Computed values

## Sr2Ag2F7 (space group C2/m)
r2SCAN meta-GGA results
bandgap pressure coefficient αP: -6.4 meV/GPa
calculated change in band gap per unit volumetric strain: 0.15 eV
calculated logarithmic volume derivative of the minimum direct bandgap: 0.23 eV
logarithmic derivative of the magnetic moment with respect to volume: -0.17
B: 23.3 GPa

## P-3m1 La2O2Se(01-11) on P4/nmm SrHCl(001)
r2SCAN+rVV10 results
ideal work of separation: 0.59 J m⁻²
shortest interatomic distance across the interface: 2.91 Å
interface dipole (ID): -0.64 eV

## MnRh3 (space group Cmmm)
r2SCAN meta-GGA results
total magnetic moment per atom: 0.00 μ_B/atom

## WRu2Zn (space group P4/mmm)
DFT (PBEsol) results
direction-averaged ρλ: 12.04 10⁻¹⁶ Ω m²
bulk resistivity × MFP, basal plane: 8.641 10⁻¹⁶ Ω m²
c-axis resistivity–mean free path product: 56.32 10⁻¹⁶ Ω m²
polycrystalline Poisson's ratio ν (Hill average): 0.337
longitudinal sound velocity vl (polycrystalline): 5.322 km s⁻¹
polycrystalline shear wave velocity: 2.640 km s⁻¹

## Sc2ZrTiO (space group P4/mmm)
r2SCAN meta-GGA results
avg. Bader vol. (Sc): 13.6 Å^3
avg. Bader vol. (Zr): 23.4 Å^3
avg. Bader vol. (Ti): 26.4 Å^3
avg. Bader vol. (O): 11.3 Å^3

## K3Pb2CeSe6 (space group C2/m)
r2SCAN+rVV10 results
width of the hyperbolic region: 0.29 eV
average interband ε₂ between 800 and 2500 nm: 2.5

## Ni2PdZn8 (space group C2/m)
r2SCAN meta-GGA results
Ni 3d orbital occupancy per atom: 9.1
occupied Ni 3d band centre relative to EF: -1.79 eV
Pd 4d orbital occupancy per atom: 9.6
occupied Pd 4d band centre relative to EF: -3.59 eV
Zn 3d orbital occupancy per atom: 10
occupied Zn 3d band centre relative to EF: -7.76 eV

## Y3Cu3SiGe2 (space group P-62m)
PET-OMat-S (machine-learned potential) results
lowest optical-branch frequency at the BZ center (negative for an imaginary mode): 96.30 cm-1